Computed values

SrY2Ni9 [R-3m]
functional: r2SCAN
hull distance: 74 meV/atom
cohesive energy: 4.53 eV per atom
DOS at the Fermi level: 0.72 per eV per atom
bare Sommerfeld coefficient: 20.4 mJ/(mol K²)
volumetric mass density: 7.57 g/cm³